DFT results

r2SCAN+rVV10 predicts that CaSn3Se4 (No. 6) has a single-crystal elastic constant C46 of 0.2 GPa.
r2SCAN gives Ca5Pt4Ag (No. 123) a single-crystal elastic constant C11 of 108 GPa, a single-crystal elastic constant C12 of 52.2 GPa, a single-crystal elastic constant C13 of 47.3 GPa, a single-crystal elastic constant C33 of 97.8 GPa, a single-crystal elastic constant C44 of 34.1 GPa and a single-crystal elastic constant C66 of 34.5 GPa.
r2SCAN gives MgNbIr2 (No. 123) a single-crystal elastic constant C11 of 265 GPa, a single-crystal elastic constant C12 of 144 GPa, a single-crystal elastic constant C13 of 137 GPa, a single-crystal elastic constant C33 of 222 GPa, a single-crystal elastic constant C44 of 104 GPa and a single-crystal elastic constant C66 of 94.8 GPa.
r2SCAN gives Ba3CaAu4 (P4/mmm) a single-crystal elastic constant C11 of 62.5 GPa, a single-crystal elastic constant C12 of 26.7 GPa, a single-crystal elastic constant C13 of 26.6 GPa, a single-crystal elastic constant C33 of 71.1 GPa, a single-crystal elastic constant C44 of 13.7 GPa and a single-crystal elastic constant C66 of 17.3 GPa.